First-principles data

r²SCAN+U gives monoclinic GaFe$_8$Zn$_3$O$_{16}$ in Pm a mean on site force constant (Zn) of 157 N/m, a mean on site force constant (Fe) of 235 N/m, a mean on site force constant (Ga) of 300 N/m and a mean on site force constant (O) of 199 N/m.

r2SCAN meta-GGA predicts that cubic Au$_5$Ca in F-43m has a mean on site force constant (Ca) of 49 N/m and a mean on site force constant (Au) of 104 N/m.

r2SCAN meta-GGA predicts that Co8RhS8 in Fm-3m has a mean on site force constant (Co) of 235 N/m, a mean on site force constant (Rh) of 196 N/m and a mean on site force constant (S) of 231 N/m.

r2SCAN meta-GGA predicts that rhombohedral BiLaSr$_2$O$_6$ in R-3 has a mean on site force constant (Sr) of 98 N/m, a mean on site force constant (La) of 212 N/m, a mean on site force constant (Bi) of 472 N/m and a mean on site force constant (O) of 137 N/m.

r²SCAN+U predicts that La3FeO6 in Cmc21 has a mean on site force constant (La) of 195 N/m, a mean on site force constant (Fe) of 327 N/m and a mean on site force constant (O) of 142 N/m.

r2SCAN meta-GGA gives olivine-type Mg$_2$SiS$_4$ a mean on site force constant (Mg) of 81 N/m, a mean on site force constant (Si) of 312 N/m and a mean on site force constant (S) of 151 N/m.

r2SCAN meta-GGA gives ZnGa4As4S in R3m a mean on site force constant (Zn) of 86 N/m, a mean on site force constant (Ga) of 163 N/m, a mean on site force constant (As) of 186 N/m and a mean on site force constant (S) of 125 N/m.

r2SCAN meta-GGA predicts that rhombohedral AlZnPSe in R3m has a mean on site force constant (Zn) of 107 N/m, a mean on site force constant (Al) of 171 N/m, a mean on site force constant (P) of 192 N/m and a mean on site force constant (Se) of 147 N/m.